DFT results

According to r2SCAN, the copper nickel oxide CuNiO3 [R3c] has a magnetic moment of 1.0 μB per formula unit.
According to HSEsol, Ni2GeO4F2 [Pnma] (remark: another spin order may be lower) has a total spin moment of 2.00 μB/formula unit.